1. Cu3Ni(OH)6Cl2 [R-3m]: r2SCAN+U Curie–Weiss temperature -26 K